First-principles data

YAuInGa4 (P4/mmm)
functional: GGA-PBEsol
lowest optical phonon at the zone centre (negative if imaginary): 54.78 cm⁻¹
resistivity from phonons at 300 K (in the basal plane): 19.26 μΩ cm
resistivity from phonons at 300 K (along c): 40.80 μΩ cm
electron-phonon coupling constant λ: 0.688
electrons' mean free path at 300 K: 5.415 nm